First-principles data

formula, space group, functional, result
monoclinic Hf2Ni2P3, #12, DFT-r2SCAN, conventional cell volume 411.9 Å³; number of atoms in the cell 28
tetragonal Hg2SeTe, #115, PET-OMAD-S (machine-learned potential), unit cell volume (4 atoms) 126.9 Å³; volume per atom 31.71 Å³
cubic SrF2, -, r²SCAN+rVV10, unit cell volume 192.5 Å³; number of formula units Z 4
orthorhombic Cu2GeSSe2, #36, DFT-PBEsol, cell volume V (24 atoms) 480.0 Å³
TaVSi2Sb2, P4mm, BEEF-vdW, cell volume V (6 atoms) 105.0 Å³
SrAu2GeS2Se2, C2, PET-OMat-S (machine-learned potential), unit cell volume (16 atoms) 434.5 Å³; volume per atom 27.15 Å³
tetragonal Ba2CaRuSe6, #87, DFT-PBEsol, cell volume V 531.8 Å³; number of formula units Z 2; volume per atom 26.59 Å³
monoclinic Ge5SnSiC, #8, DFT-r2SCAN, unit-cell volume (16 atoms) 329.2 Å³
TiCu2Al, F-43m, SOGGA11, unit cell volume 232.8 Å³; number of formula units Z 4
rhombohedral Sc2PbSnO6, #148, PET-MAD-S 1.6 (machine-learned potential), volume of the unit cell (hexagonal axes) 424.2 Å³; number of formula units Z 3
tetragonal NbRu5Si4, #123, optB88-vdW, unit-cell volume 134.3 Å³; number of formula units Z 1
FeVO4, I41md, r²SCAN+rVV10, conventional cell volume 236.6 Å³; number of formula units Z 4
trigonal YHfTaO6, #149, DFT-PBE, volume of the conventional unit cell (Z = 1) 121.0 Å³; volume per atom 13.44 Å³
tetragonal Nb2Ru, #139, r²SCAN+rVV10, volume of the conventional unit cell 99.88 Å³; number of atoms in the cell 6
KInF4, I-4m2, PET-MAD-S 1.6+D3(BJ) (machine-learned potential), unit cell volume (12 atoms) 196.6 Å³
monoclinic InGa3Al2As2Sb4, #5, MACE-MPA-0 (machine-learned potential), volume of the unit cell 555.6 Å³; number of formula units Z 2